Q: What does GGA-PBE give for HfTiN2 (space group No. 123)?
A: The unit cell volume is 43.05 Å³, the number of formula units Z is 1 and the volume per atom is 10.76 Å³.

Q: What does GGA-PBEsol give for Ba2SnGe (space group Amm2)?
A: The unit cell volume is 279.3 Å³, the number of formula units Z is 2 and the volume per atom is 34.92 Å³.

Task: estimate the r²SCAN result for Hf4CP2N (space group No. 164).
Answer: unit cell volume 118.9 Å³, number of atoms in the cell 8 and volume per atom 14.86 Å³

Q: What does r²SCAN give for RhIr7 (space group No. 225)?
A: The unit cell volume is 452.8 Å³ and the number of atoms in the cell is 32.

Task: estimate the r2SCAN+rVV10 result for NbSeSCl2 (space group No. 2).
Answer: unit cell volume 230.7 Å³ and number of atoms in the cell 10

Task: estimate the PET-OMat-S (machine-learned potential) result for Lu3N2 (space group R-3m).
Answer: unit cell volume (hexagonal axes) 251.8 Å³ and number of formula units Z 3

Q: What does r²SCAN give for YScGe2O7 (space group No. 5)?
A: The unit cell volume is 288.2 Å³ and the number of formula units Z is 2.

Task: estimate the r²SCAN result for Ca2Pd5InAl2 (space group No. 127).
Answer: unit cell volume (20 atoms) 364.4 Å³ and volume per atom 18.22 Å³